PET-OMat-S (machine-learned potential) run on GaGe2Si (P2, no. 3) finished: cell volume V = 73.65 Å³, number of formula units Z = 1
PBEsol run on B1 CSi finished: cell volume V (Z = 4) = 65.75 Å³
HSE06 run on chalcopyrite As2CdSi (I-42d, no. 122) finished: cell volume V = 383.8 Å³, number of atoms in the cell = 16
MS1 run on MoGe2 (P6222) finished: cell volume V = 134.3 Å³, number of formula units Z = 3
vdW-DF3-opt1 run on AuCu2La (P4/mmm, no. 123) finished: cell volume V = 78.44 Å³, number of formula units Z = 1
N12 run on KNb3O9Rb2 (P3m1, no. 156) finished: cell volume V (15 atoms) = 198.5 Å³
MACE-MPA-0 (machine-learned potential) run on AsBIn2P2 (Cm, no. 8) finished: cell volume V (Z = 2) = 262.2 Å³
r2SCAN run on AsNiY (P-6m2, no. 187) finished: cell volume V = 54.74 Å³, number of formula units Z = 1
r2SCAN run on B16Cu16S31Si (P2, no. 3) finished: cell volume V (64 atoms) = 903.7 Å³, volume per atom = 14.12 Å³
r2SCAN run on AlCu2InS2Se2 (P1, no. 1) finished: cell volume V = 170.6 Å³, number of atoms in the cell = 8
r2SCAN run on CaGe2HfS6 (R3, no. 146) finished: cell volume V (hexagonal axes) = 723.6 Å³, number of formula units Z = 3
HSE06 run on O6TaVZn (P1, no. 1) finished: cell volume V = 130.4 Å³, number of atoms in the cell = 9
MACE-MPA-0 (machine-learned potential) run on InNa2NbO4 (I-42m, no. 121) (remark: doubtful: it relaxed to a cell whose proportions differ from the given one's by over 8%) finished: cell volume V = 289.7 Å³, number of formula units Z = 2
PBEsol run on monoclinic Cl6InLi3 finished: cell volume V = 417.4 Å³, number of formula units Z = 2
r2SCAN run on Al3Pd2Sr (P6/mmm, no. 191) finished: cell volume V (Z = 1) = 113.1 Å³
r2SCAN run on CMoNbRu (P-6m2, no. 187) finished: cell volume V = 106.5 Å³, number of formula units Z = 2, volume per atom = 13.32 Å³